{"formula": "trigonal SrZn2As2", "sg": "No. 164", "xc": "AFQMC on cohesion (with the RPA's size correction)", "AFQMC atomization energy per atom [eV per atom]": 2.86, "relative correlation contribution to the cohesive energy [%]": 48}